First-principles data

Compound	Symmetry	System	experiment	Functional	Result
InAl₂P₂As	I-4m2	-	-	PET-OMat-S (machine-learned potential)	elastic stiffness constant C44 49.78 GPa; ν (Hill average) 0.267; theoretical Vickers hardness (H_v, empirical model) 5.785 GPa; polycrystalline P-wave velocity 5.782 km s⁻¹; polycrystalline transverse sound velocity 3.259 km s⁻¹; Debye temperature from elastic constants 377.1 K
InCu₂Sb	P-6m2	-	-	PET-MAD-S 1.6 (machine-learned potential)	elastic stiffness constant C44 37.94 GPa; ν (Hill average) 0.358; polycrystalline P-wave velocity 3.817 km s⁻¹; polycrystalline transverse sound velocity 1.796 km s⁻¹; Debye temperature from elastic constants 226.7 K
Li₃In₂	R-3m	-	-	PET-OMAD-S (machine-learned potential)	elastic stiffness constant C44 19.59 GPa; ν (Hill average) 0.232; polycrystalline P-wave velocity 3.686 km s⁻¹; polycrystalline transverse sound velocity 2.178 km s⁻¹; Debye temperature from elastic constants 272.0 K
Hf₂CuAl	Fm-3m	-	-	PET-MAD-S 1.6 (machine-learned potential)	elastic stiffness constant C44 51.99 GPa; ν (Hill average) 0.409; polycrystalline P-wave velocity 3.747 km s⁻¹; polycrystalline transverse sound velocity 1.469 km s⁻¹; Debye temperature from elastic constants 190.6 K
B2 CoGa	Pm-3m	-	-	LDA	elastic stiffness constant C44 127.3 GPa; ν (Hill average) 0.345; polycrystalline P-wave velocity 5.772 km s⁻¹; polycrystalline transverse sound velocity 2.807 km s⁻¹; Debye temperature from elastic constants 419.8 K
RbBiS₂	R-3m	-	-	PET-OMAD-S (machine-learned potential)	elastic stiffness constant C44 26.10 GPa; ν (Hill average) 0.254; polycrystalline P-wave velocity 3.642 km s⁻¹; polycrystalline transverse sound velocity 2.092 km s⁻¹; Debye temperature from elastic constants 227.8 K
ZrTaB₂	P4/mmm	-	-	MACE-MPA-0 (machine-learned potential)	elastic stiffness constant C44 99.83 GPa; ν (Hill average) 0.254; polycrystalline P-wave velocity 6.605 km s⁻¹; polycrystalline transverse sound velocity 3.791 km s⁻¹; Debye temperature from elastic constants 527.8 K
WRuN	P4/nmm	-	-	PET-OMAD-S (machine-learned potential)	elastic stiffness constant C44 67.53 GPa; ν (Hill average) 0.321; polycrystalline P-wave velocity 5.883 km s⁻¹; polycrystalline transverse sound velocity 3.023 km s⁻¹; Debye temperature from elastic constants 448.0 K
RhCuAl2	Fm-3m	-	-	GGA-PBE	elastic stiffness constant C44 93.98 GPa; ν (Hill average) 0.357
Si₄Ge₂CSn	P3m1	-	-	PET-MAD-S 1.6 (machine-learned potential)	elastic stiffness constant C44 43.55 GPa; largest normal-mode wavenumber at the simulation cell's Brillouin-zone center 618.8 cm^-1; ΔH_mix relative to Si₄Ge₃Sn (P3m1) and Si₄C₃Sn (P3m1) 255.0 meV per atom
periclase (MgO)	-	P = 1.5 GPa	MgO (Fm-3m) at ambient pressure: Debye temperature = 950 K (from elastic constants, approximate value); MgO (periclase, Fm-3m): longitudinal speed of sound = 9.7 km/s (298 K, isotropic aggregate (VRH)); MgO (periclase, Fm-3m) at ambient pressure: C44 = 155 GPa (single crystal, 298 K, adiabatic); MgO (rock salt, Fm-3m) at ambient pressure: Poisson's ratio = 0.182 (298 K, Hill average from single-crystal constants, ultrasonic pulse), transverse speed of sound = 6.04 km/s (polycrystal)	GGA-PBEsol	elastic stiffness constant C44 145.7 GPa; ν (Hill average) 0.189; polycrystalline P-wave velocity 9.639 km s⁻¹; polycrystalline transverse sound velocity 5.969 km s⁻¹; Debye temperature from elastic constants 932.5 K
TaIrCu₂	P4/mmm	-	-	PET-OMAD-S (machine-learned potential)	elastic stiffness constant C44 89.42 GPa; ν (Hill average) 0.360; polycrystalline P-wave velocity 4.618 km s⁻¹; polycrystalline transverse sound velocity 2.158 km s⁻¹; Debye temperature from elastic constants 302.4 K
layered LiRhO2	R-3m	-	-	PET-OMAD-S (machine-learned potential)	elastic stiffness constant C44 35.21 GPa; ν (Hill average) 0.325; polycrystalline P-wave velocity 5.417 km s⁻¹; polycrystalline transverse sound velocity 2.760 km s⁻¹; Debye temperature from elastic constants 437.5 K
In2PAs	R-3m	-	-	PET-OMat-S (machine-learned potential)	elastic stiffness constant C44 37.73 GPa; ν (Hill average) 0.298; polycrystalline P-wave velocity 3.950 km s⁻¹; polycrystalline transverse sound velocity 2.118 km s⁻¹; Debye temperature from elastic constants 249.6 K
calcite-type ScBO₃	R-3c	-	-	PET-OMAD-S (machine-learned potential)	elastic stiffness constant C44 72.39 GPa; ν (Hill average) 0.299; polycrystalline P-wave velocity 8.818 km s⁻¹; polycrystalline transverse sound velocity 4.719 km s⁻¹; Debye temperature from elastic constants 729.7 K
AgCuAl	P3m1	-	-	PET-OMat-S (machine-learned potential)	elastic stiffness constant C44 32.96 GPa; ν (Hill average) 0.364; polycrystalline P-wave velocity 4.550 km s⁻¹; polycrystalline transverse sound velocity 2.104 km s⁻¹; Debye temperature from elastic constants 285.3 K